When interstitial Cl in amorphous AlN is calculated with DFT-HSE06 (remark: this method failed its lab check in oxides; a learned potential made the glass), the σ[ε(+1/0)] over sites, level referenced to the VBM is 0.22 eV, the σ[ε(0/-1)] over sites, level referenced to the VBM is 0.37 eV and the σ[ε(+1/-1)] over sites, level referenced to the VBM is 0.29 eV.
We ran DFT-HSE06 on P on the Al site (P_Al) in non-crystalline Al42.86O42.86N14.29 (remark: this method failed its lab check in oxides; a learned potential made the glass) and found that its σ[ε(+2/+1)] over sites, level referenced to the VBM is 0.83 eV, its σ[ε(+1/0)] over sites, level referenced to the VBM is 0.37 eV and its σ[ε(+2/0)] over sites, level referenced to the VBM is 0.56 eV.
When Cl on the O site (Cl_O) in non-crystalline Nb28.57O71.43 is calculated with DFT-HSE06 (remark: this method failed its lab check; a learned potential made the glass), the σ[ε(+1/0)] over sites, level referenced to the VBM is 0.24 eV, the σ[ε(0/-1)] over sites, level referenced to the VBM is 0.36 eV and the σ[ε(+1/-1)] over sites, level referenced to the VBM is 0.13 eV.
We ran DFT-HSE06 on Si on the Al site (Si_Al) in non-crystalline La20Al20O60 (remark: this method failed its lab check; a learned potential made the glass; the carrier often lies away from the defect) and found that its σ[ε(+1/0)] over sites, level referenced to the VBM is 0.19 eV and its σ[ε(0/-1)] over sites, level referenced to the VBM is 0.51 eV.
When S on O's site in amorphous WO3 is calculated with DFT-HSE06 (remark: this method failed its lab check; a learned potential made the glass; the carrier often lies away from the defect), the σ[ε(0/-1)] over sites, level referenced to the VBM is 0.26 eV.
When holes trapped by the film itself in non-crystalline Te33.33O66.67 is calculated with DFT-HSE06 (remark: this method failed its lab check; a learned potential made the glass), the σ[ε(+2/+1)] over sites, level referenced to the VBM is 0.26 eV, the σ[ε(+1/0)] over sites, level referenced to the VBM is 0.07 eV and the σ[ε(+2/0)] over sites, level referenced to the VBM is 0.14 eV.
We ran DFT-HSE06 on the Ag interstitial (Ag_i) in non-crystalline Sc40O60 (remark: this method failed its lab check; a learned potential made the glass) and found that its σ[ε(+3/+2)] over sites, level referenced to the VBM is 0.57 eV, its σ[ε(+2/+1)] over sites, level referenced to the VBM is 0.31 eV, its σ[ε(+1/0)] over sites, level referenced to the VBM is 0.41 eV, its σ[ε(0/-1)] over sites, level referenced to the VBM is 0.39 eV, its σ[ε(+3/+1)] over sites, level referenced to the VBM is 0.24 eV and its σ[ε(+1/-1)] over sites, level referenced to the VBM is 0.38 eV.
We ran DFT-HSE06 on holes trapped by the film itself in amorphous La2O3 (remark: this method failed its lab check; a learned potential made the glass) and found that its σ[ε(+2/+1)] over sites, level referenced to the VBM is 0.11 eV, its σ[ε(+1/0)] over sites, level referenced to the VBM is 0.08 eV and its σ[ε(+2/0)] over sites, level referenced to the VBM is 0.08 eV.